a-La0.71Zr0.29O1.65 was studied in r2SCAN+rVV10 (remark: a learned potential made the glass; this method failed its lab check; its conductivities tend to be low), where its thermal conductivity (Allen-Feldman, 300 K) equals 0.757 W/(m·K) and its thermal diffusivity κ/(ρc) at 300 K equals 0.347 mm²/s. Within HSE, fluorine on the tellurium site (F_Te) in tetragonal AgMg2GaTe4 (space group #121) (remark: further charges may be stable) is found to have a transition level (+/−) above Ev of 1.30 eV and a transition level (+/−) below Ec of 0.88 eV. Within r²SCAN, tetragonal zinc oxide (ZnO) (space group #108) is found to have a first-neighbor distance r(Zn–O) of 1.90 Å. Within r²SCAN, tetragonal Cu3Sn2Sb (space group #123) is found to have a mean atomic volume of 18.6 A^3/atom. Within HSE06 + spin-orbit coupling, n-type conduction in orthorhombic magnesium thioaluminate (MgAl2S4) (space group #62) is found to have a Seebeck coefficient S at T = 900 K and doping concentration 1e+18 cm⁻³ of -646 uV/K, a Seebeck coefficient S at T = 900 K and doping concentration 1e+19 cm⁻³ of -448 uV/K, a Seebeck coefficient S at T = 900 K and doping concentration 1e+20 cm⁻³ of -253 uV/K and a Seebeck coefficient S at T = 900 K and doping concentration 1e+21 cm⁻³ of -95 uV/K. Within r2SCAN+rVV10, tetragonal LaYBi (space group #129) is found to have a magnetization of 0.012 T and a spin polarization ratio at the Fermi level of -43 %. Within HSE, a monoclinic Ag2Ga2Te3Se(11-1) slab (space group #5) (GaTe-terminated, with AgTe beneath, from the bulk band edges) is found to have a surface IP of 5.53 eV. Cu0.59B0.21Pd0.13Zr0.07 metallic glass was studied in r²SCAN (remark: a learned potential made the glass), where its mass density equals 8.45 g/cm3. RuZn (space group P-6m2) was studied in r²SCAN, where its spin polarization P of the electric current (P < 0 for minority spin) equals 12 %, its lowest plasma frequency ωp along any direction equals 6.67 eV, its maximum plasma frequency over all directions equals 6.72 eV, its ρλ equals 8.1 10⁻¹⁶ Ω m², its resistivity × electron MFP, best axis equals 7.5 10⁻¹⁶ Ω m² and its product of bulk resistivity and mean free path along the least favourable axis equals 9.6 10⁻¹⁶ Ω m². Within r²SCAN, a monoclinic PdGeBi(001) slab (space group #12) (15.0 Å film) is found to have a specific surface energy of 0.59 J m⁻². Within HSE, Pb2Hg4Se3S3 (space group P1) (+2% biaxial strain in the (001) plane) is found to have a calculated band gap Eg of 1.90 eV. Within GFN1-xTB (tight binding), rhombohedral In5NP2As2 (space group #160) (at 4 GPa) is found to have a softest optical mode frequency at q = 0 (negative if unstable) of -28.50 cm^-1. hexagonal MnCu6Al (space group #187) was studied in r²SCAN, where its Bader partial charge averaged over Mn sites equals 0.71 e, its Bader partial charge averaged over Cu sites equals -0.38 e and its Bader partial charge averaged over Al sites equals 1.60 e. ScInN2 (space group P-4m2) (1 + 1 superlattice) was studied in r²SCAN, where its bulk modulus B equals 143 GPa. rhombohedral BiMg2FeO6 (space group #146) was studied in r2SCAN+U, where its formation energy equals -2.00 eV atom⁻¹. Rb2SrZn2S4 (space group C2/m) was studied in GGA-PBEsol, where its softest optical mode frequency at q = 0 (negative if unstable) equals 53.26 cm^-1.